{"compound": "Ti2CuAl5", "space_group": "P4/mmm", "method": "PET-OMAD-S (machine-learned potential)", "minimum optical phonon frequency ω_min at the Γ point (imaginary modes negative) [cm-1]": 13.58}
{"compound": "monoclinic NbMo4SSe9", "space_group": "Cm", "method": "r2SCAN+D3(BJ)", "theoretical bandgap energy [eV]": 0.00}
{"compound": "amorphous Ga19Ge24Te57", "method": "r2SCAN+rVV10", "remark": "a learned potential made the glass", "mass per unit volume [g/cm^3]": 5.358, "Young's modulus [GPa]": 26.345, "⟨CN⟩": 3.057, "bond length averaged over all bonds [Å]": 2.684, "E_form [eV atom⁻¹]": -0.108}
{"compound": "orthorhombic CaAgVO4", "space_group": "Pnma", "method": "r2SCAN meta-GGA", "number of 4d electrons per silver atom in filled states": 9.9, "barycentre of the filled part of the Ag 4d band referenced to the valence band edge E_v [eV]": -1.84, "number of 3d electrons per vanadium atom in filled states": 3.0, "barycentre of the filled part of the V 3d band referenced to the valence band edge E_v [eV]": -4.13, "number of 2p electrons per oxygen atom in filled states": 5.0, "barycentre of the filled part of the O 2p band referenced to the valence band edge E_v [eV]": -3.12}
{"compound": "orthorhombic YRhIn4", "space_group": "Cmcm", "method": "r2SCAN meta-GGA", "Im ε_inter at ħω = 3 eV": 16, "Im ε_inter at ħω = 5 eV": 7.8}
{"compound": "tetragonal Ta2In", "space_group": "I4/mmm", "method": "PET-OMat-S (machine-learned potential)", "minimum optical phonon frequency ω_min at the Γ point (imaginary modes negative) [cm-1]": 140.7}
{"compound": "tetragonal SrCu2Sb2", "space_group": "P4/nmm", "method": "r2SCAN meta-GGA", "σ_abs/V for a small spherical nanoparticle in water at λ = 400–700 nm [μm²/μm³]": 12, "σ_abs/V for a small spherical nanoparticle in water at λ = 700–1350 nm [μm²/μm³]": 9.9}
{"compound": "La4Ni2Pd5", "space_group": "P2/m", "method": "r2SCAN meta-GGA", "incompressibility [GPa]": 87}
{"compound": "orthorhombic NaInSiS4", "space_group": "Cmcm", "method": "r2SCAN meta-GGA", "cell volume per atom [Å³ per atom]": 23.6}
{"compound": "tetragonal CdSnP2 (110) on a cubic CuI (110) substrate", "method": "HSE06 hybrid DFT", "remark": "not checked against measurements", "E_v(CdSnP2) - E_v(CuI) [eV]": -0.27, "E_c(CdSnP2) - E_c(CuI) [eV]": -1.61}
{"compound": "tetragonal VAu6Zn", "space_group": "P4/mmm", "method": "MACE-MPA-0 (machine-learned potential)", "θ_D from elastic constants [K]": 163.1}
{"compound": "orthorhombic Ba2Sb3", "space_group": "Immm", "method": "r2SCAN+rVV10", "bare intraband plasma frequency ħω_p [eV]": 3.80, "lowest unscreened intraband plasma energy over electric-field directions [eV]": 0.71, "position of the lowest plasmon resonance [eV]": 10.89, "absorptance averaged over the solar spectrum in the opaque limit [%]": 52, "spectral width of the indefinite-permittivity range [eV]": 0.45}